Crystal & Symmetry & System & Method & Remark & Result \\
\hline
Si₄GeC₃ & P-43m & ε_biax = +0.8% in the (001) plane & PBEsol & - & lowest optical-branch frequency at the BZ center (negative for an imaginary mode) 197.0 1/cm \\
B2 ZrPt(111) surface & - & Pt termination above Zr & r2SCAN & - & vacuum work function 4.0 eV \\
Im-3m Ta(110) on Imm2 Cu2SnTe3(010) & - & - & r2SCAN+rVV10 & - & work of interfacial separation 2.33 J/m2; shortest nearest-neighbour distance across the interface 2.61 angstrom; interfacial contact potential 0.45 eV \\
Sc₅Mg & Cm & - & r2SCAN & metallic, and in good metals electrons carry most of the heat & B/G 1.89; longitudinal elastic wave velocity (vl) 5.67 km s⁻¹; sound velocity vT (shear mode) 3.16 km s⁻¹; vm 3.52 km s⁻¹; θ_Debye 360 K; lower limit of lattice thermal conductivity 0.79 W/m-K \\
Fe₂Rh₄Pt₃ & P-1 & - & r2SCAN & - & D(EF) 1.11 per eV per atom \\
phenacite (Be₂SiO₄) & - & temperature: 300, grain: 20 & r2SCAN & - & phonon thermal conductivity along the c axis at room temperature from r2SCAN Boltzmann transport calculations 85.05 W/m-K \\
Ba2Sr2BeO5 & P212121 & - & r2SCAN & - & net magnetic moment μ 0.0 μB/atom \\
In₁₀SnS₁₄(101) surface & Pm & - & r2SCAN & - & surface energy 0.4 J/m2 \\
B3 BeS & - & - & r2SCAN & - & maximum longitudinal piezoelectric stress coefficient 0.28 C/m2; maximum d33 over all directions 1.6 pC/N; largest shear piezoelectric strain coefficient 2.7 pC/N; magnitude of the piezoelectric charge constant under hydrostatic pressure 0.0 pC/N; largest longitudinal piezoelectric voltage constant 25.0 mV m/N; maximum thickness-mode electromechanical coupling coefficient k_t² 0.6 % \\
Zr₃Pd₂Pt & P2₁/m & - & r2SCAN & - & R(450 nm) 43 %; R(550 nm) 51 %; R(633 nm) 56 %; R(650 nm) 56 % \\
HfWB₃ & Cmcm & - & r2SCAN & - & crystallographic density Dx 13.08 g/cm^3; energy relative to competing phases 38 meV/atom; cohesive energy of the solid 7.34 eV atom⁻¹; Fermi-level density of states 0.20 per eV per atom \\
Co2CuPtRu2Si6 & Pm & - & r2SCAN & - & Ru-site bond length averaged over the 8 nearest neighbours 2.491 angstrom \\